Simulation summary

F5LiSi (space group C2/c, no. 15) | r²SCAN | unit-cell volume 349.2 Å³ | number of formula units Z 4 | volume per atom 12.47 Å³
Ca4CdMgPd4 (space group C2/m, no. 12) | PET-OMAD-S (machine-learned potential) | conventional cell volume 440.3 Å³ | number of atoms in the cell 20 | volume per atom 22.01 Å³
P3Pt4Sr2 (space group I-4m2, no. 119) | r²SCAN | cell volume V 339.3 Å³ | number of formula units Z 2
BiCrO3 (space group R-3c, no. 167) | WC (remark: not the ground state) | unit cell volume (hexagonal axes) 345.7 Å³ | number of atoms in the cell 30 | volume per atom 11.52 Å³
BiC2ZnZr4 (space group P-6m2, no. 187) | r²SCAN | unit cell volume (Z = 1) 143.4 Å³ | volume per atom 17.93 Å³
AuBiInNi3 (space group P3m1, no. 156) | PET-OMat-S (machine-learned potential) | unit cell volume (6 atoms) 96.21 Å³
Ba3Bi4Sc2 (space group C2/m, no. 12) | GGA-PBEsol | unit-cell volume (Z = 2) 671.9 Å³ | volume per atom 37.33 Å³
MgO4PtZn (space group Imma, no. 74) | SevenNet-l3i5 (machine-learned potential) | unit cell volume (Z = 4) 320.9 Å³
Al3MnY2 (space group R-3m, no. 166) | r²SCAN | volume of the unit cell (hexagonal axes) 362.0 Å³ | number of formula units Z 3 | volume per atom 20.11 Å³
GeIn4O8 (space group C2/m, no. 12) | GGA-PBEsol | unit cell volume 344.8 Å³ | number of formula units Z 2
MgAg2SiSe4 (space group I-4) | HISS | conventional cell volume (Z = 2) 401.6 Å³
Ca3LiO6Os (space group R-3c, no. 167) | r2SCAN0 | cell volume (hexagonal axes, Z = 6) 786.7 Å³ | volume per atom 11.92 Å³
GeY2Zn3 (space group Fmmm, no. 69) | r²SCAN | unit cell volume 954.2 Å³ | number of atoms in the cell 48 | volume per atom 19.88 Å³
In5Pd6Zn (space group C2/m, no. 12) | MACE-MPA-0 (machine-learned potential) | volume of the conventional unit cell 415.6 Å³ | number of formula units Z 2
BiMg3Sb (space group P3m1, no. 156) | HSE06 | cell volume 134.7 Å³ | number of formula units Z 1 | volume per atom 26.94 Å³
Ni6AlGe (space group P4/mmm) | r²SCAN | conventional cell volume 87.92 Å³ | number of formula units Z 1
double perovskite Ba2CdWO6 (space group Fm-3m) | r²SCAN | cell volume 584.9 Å³ | number of formula units Z 4
monoclinic Ga2Se3 | r2SCAN+rVV10 | cell volume (20 atoms) 492.4 Å³ | volume per atom 24.62 Å³
As2GaIn3N2 (space group Cm, no. 8) | PET-MAD-S 1.6+D3(BJ) (machine-learned potential) | unit cell volume 313.7 Å³ | number of atoms in the cell 16
FePd5 (space group Cmmm, no. 65) | EAM (force field) | unit-cell volume (Z = 2) 170.9 Å³ | volume per atom 14.25 Å³
NbS6Th2V (space group P21/c, no. 14) | r²SCAN | unit cell volume (Z = 2) 417.4 Å³ | volume per atom 20.87 Å³
Ba2Sn2Se3Te3 (space group Cm) | GGA-PBE | conventional cell volume (20 atoms) 722.5 Å³
double perovskite Ca2LaO6Ta | GGA-PBEsol | conventional cell volume (Z = 2) 274.8 Å³ | volume per atom 13.74 Å³
Au2Cd (space group Cmcm) | r²SCAN | unit cell volume 219.4 Å³ | number of atoms in the cell 12